Simulation summary

Q: What does HSE give for MgCd2Zn2S5 (space group Imm2) (-0.5% biaxial strain in the (001) plane)?
A: The lowest optical-branch frequency at the BZ center (negative for an imaginary mode) is 46.34 cm⁻¹.

Q: What does r2SCAN with HSE06 band edges give for a missing Se atom in TlPt2Se3 (space group P-3m1) (remark: further charges may be stable)?
A: The unpaired electron count at charge 0 is 0.00 and the unpaired electron count at charge -1 is 1.

Task: estimate the r2SCAN and HSE06 result for CoAl2Cr3S8 (space group R3m).
Answer: maximum polar-mode LO frequency ωLO 456 cm⁻¹

Task: estimate the r2SCAN+rVV10 result for C18H28FeN14O2Se2 (space group P-1).
Answer: Bader partial charge averaged over Fe sites 1.35 e, Bader partial charge averaged over C sites 0.63 e, Bader partial charge averaged over O sites -1.23 e, Bader partial charge averaged over N sites -1.03 e, Bader partial charge averaged over H sites 0.16 e and Bader partial charge averaged over Se sites -0.07 e